With r2SCAN+U, we obtain for BiFe2InO6 (No. 146) a cV(298 K) of 0.380 J/g·K.

With DFT (r2SCAN), we obtain for YRh2PtB (No. 123) a B 2p electron count per atom (filled states) of 2.5 and a B 2p-band center vs. EF (occupied states) of -5.20 eV.

Calculations on InNbF8 (P-1) with optB86b-vdW yield a net magnetization of 0.00 μ_B/atom.

With r2SCAN's bands fitted to HSE06's (with spin-orbit coupling), we obtain for BaAgScTe3 (Pnma) (temperature: 600, bands: hse06, carriers: electrons, doping: 19) an electronic band gap used (HSE06 hybrid functional, spin-orbit effects included) of 0.91 eV.

Calculations on Ga2B3N5 (No. 8) ((010) plane strained biaxially by -0.75%) with DFT-PBEsol yield a strain energy per atom of 2.084 meV/atom and an average in-plane stress (tensile positive) of -5.468 GPa.

Calculations on TiV2MoO6 (R3) with DFT-PBEsol yield a wavenumber of the lowest-lying optical phonon at the Brillouin zone centre (negative if imaginary) of 156.8 cm^-1.

With DFT (r2SCAN), we obtain for strontium tantalum oxynitride (No. 31) a magnitude of CQ(N) of 1.48 MHz and a highest nuclear quadrupole resonance frequency of nitrogen of 1.25 MHz.

Calculations on Fe6In7GaO21 (No. 176) with r2SCAN+U yield a K0 of 189 GPa.

With DFT (r2SCAN), we obtain for LaCoPN (P4/nmm) an unscreened free-carrier plasma energy ħω_p of 3.55 eV, an unscreened plasma energy (minimum over polarisation directions) of 2.94 eV, an energy of the lowest plasmon mode of 15.51 eV, a solar absorptance αs (opaque) of 64 %, a visible light transmission (VLT) through a 10 nm film of 51 % and a width of the hyperbolic region of 0.00 eV.

With DFT (r2SCAN), we obtain for KNaLaTaO5 (No. 129) a mn* parallel to the (001) plane of 0.85 m_e and an effective mass of electrons along the crystallographic c axis of 1.6 m_e.

With DFT (r2SCAN), we obtain for NaYZn(SO4)3 (No. 161) an energy above hull (E_hull) of 33 meV/atom, a cohesive energy of 4.74 eV atom⁻¹ and a ρ of 3.00 g/cm^3.

Calculations on a substitutional hafnium impurity at the aluminum site in Al0.5N0.5 glass with hybrid DFT (HSE06) (remark: this method failed its lab check in oxides; a learned potential made the glass) yield a site-to-site spread (1σ) of the (+1/0) transition level above the valence band maximum of 0.27 eV and a site-to-site spread (1σ) of the (0/-1) transition level above the valence band maximum of 0.24 eV.

With DFT (r2SCAN), we obtain for the (100) surface of VPt (P4/mmm) (ending in V over Pt and, on the other side, ending in Pt over V) an averaged surface energy E_surf of 2.65 J/m² and an isotropic part of the mean tensile surface stress of 0.5 N/m.

With DFT (r2SCAN), we obtain for the (011) surface of TiP2 (Pnma) an E_vac − EF of 4.93 eV.

Calculations on the magnesium–beryllium complex (Mg_Ga–Be_Ga) in hexagonal gallium nitride with hybrid DFT (HSE06) yield a metastable (0/−1) acceptor level above the valence band of 0.31 eV and a metastable (0/−1) acceptor level below the conduction band of 2.89 eV.

Calculations on YPt4Zn (F-43m) with DFT (r2SCAN) yield an ε′(633 nm) of 2.7 and an ε2 at 633 nm of 24.

Calculations on La7Al (No. 225) with DFT (r2SCAN) yield an interband imaginary permittivity ε″ at 0.5 eV of 162, an interband imaginary permittivity ε″ at 0.75 eV of 96, an interband imaginary permittivity ε″ at 1 eV of 80, an interband imaginary permittivity ε″ at 1.25 eV of 46, an interband imaginary permittivity ε″ at 1.5 eV of 30 and an interband imaginary permittivity ε″ at 2 eV of 25.

Calculations on ScIr3B4 (No. 176) with DFT (r2SCAN) (remark: without LO-TO splitting) yield a top zone-centre optical mode of 1012 cm^-1.

With r2SCAN+rVV10, we obtain for the Zr (0001)–O-ended PdCoO2 (0001) (delafossite type) interface a vertical distance across the interface of 1.51 Å.

With DFT (r2SCAN), we obtain for PuAgAsO (No. 129) a N(EF) with SOC of 0.50 per eV per atom.

Calculations on Fm-3m Li2O(111) on Fd-3m MgAl2O4(111) with r2SCAN+rVV10 yield a work of separation per unit area of 2.90 J/m², a minimum interfacial distance of 1.71 Å and an interface dipole of 0.472 eV.

Calculations on Y8As3PS3 (No. 166) with DFT (r2SCAN) yield a zz component of the As electric-field-gradient tensor in its principal axis system of -2.39 ×10²¹ V/m², a quadrupole asymmetry parameter for arsenic of 0.63, a magnitude of CQ(As) of 18.0 MHz, a highest nuclear quadrupole resonance frequency of arsenic of 9.57 MHz, a zz component of the P electric-field-gradient tensor in its principal axis system of -0.62 ×10²¹ V/m² and a quadrupole asymmetry parameter for phosphorus of 0.00.

With r2SCAN + spin-orbit coupling, we obtain for arsenopyrite-type rhodium diantimonide (remark: The undoped crystal's own electrons and holes change the coefficient by 10 μV/K or more up to 10¹⁹ per cm³ at 300 K, up to 10²⁰ at 600 K and up to 10²⁰ at 900 K, and the second set's often at heavier doping and lower temperature too. Those values, of which some even have their sign reversed, hang on the gap, and on giving electrons and holes the same relaxation time. HSE06 gives these bands a gap of 0.14 eV) an undoped Seebeck coefficient along the third-best conducting direction at 300 K of -58 uV/K, an undoped Seebeck coefficient along the third-best conducting direction at 600 K of 58 uV/K and an undoped Seebeck coefficient along the third-best conducting direction at 900 K of 60 uV/K.

With DFT (r2SCAN), we obtain for La2Pd5Pt3Al6 (Pm) a ρ of 9.131 g/cm^3, an average nearest-neighbor distance of 2.621 Å, an a of 7.406 Å, a unit-cell edge length b of 4.277 Å, a c-axis length of 9.269 Å and a conventional-cell β of 105.4 degrees.

With hybrid DFT (HSE06), we obtain for a barium interstitial in Ba4Sb6O19 (No. 197) (remark: further charges may be stable) a (+2/+1) double donor level above the valence band of 2.57 eV, a (+2/+1) double donor level below the conduction band of 0.21 eV, a (+1/0) donor level above the valence band of 2.73 eV and a (+1/0) donor level below the conduction band of 0.05 eV.

With DFT (r2SCAN), we obtain for samarium nitride (No. 225) an average Bader volume of Sm of 16.2 Å^3 and an average Bader volume of N of 16.0 Å^3.

With DFT (r2SCAN), we obtain for Na3AgO2 (Ibam) (at 300 K) a cubic force at classical thermal amplitudes (% of harmonic) of 24, a four-phonon percentage of the total scattering rate of heat-carrying phonons of 8 and a tunnelling contribution as a percentage of thermal conductivity of 8.

Calculations on Y2CdGe2 (No. 127) with DFT (r2SCAN) yield a coefficient of thermal expansion (CTE) in the a direction at 300 K of 16.9 10⁻⁶/K, a thermal expansion coefficient along the b axis at 300 K of 16.9 10⁻⁶/K and a lattice thermal expansion coefficient (1/c)(dc/dT) at 300 K of 7.1 10⁻⁶/K.

With r2SCAN shifted to the HSE06 gap, we obtain for K3LaO3 (Imma) an index of refraction for a-polarized light (589 nm) of 1.81, a b-axis refractive index at 589 nm of 1.75 and a refractive index nc at 589 nm of 1.84.

With hybrid DFT (HSE06), we obtain for Hg2BeTe3 (No. 36) a calculated direct gap Eg^dir of 1.21 eV and a calculated Eg^SOC of 0.92 eV.

Calculations on ZrAuTl (No. 216) with DFT (r2SCAN) yield a ΔE (ZrBeSi-type phase − this phase) of 75 meV/atom.

With PET-OMAD-S (machine-learned potential), we obtain for GaAl4N5 (No. 71) a volume of 8.5 A^3/atom.